| crystal | space group | theory | result |
|---|---|---|---|
| AgCSO3F3 | R-3 | r²SCAN+rVV10 | cell volume V (hexagonal axes, 54 atoms) 746.3 Å³ |
| GaCu2Zr | Fm-3m | r²SCAN+rVV10+SOC | volume of the conventional unit cell (Z = 4) 233.6 Å³ |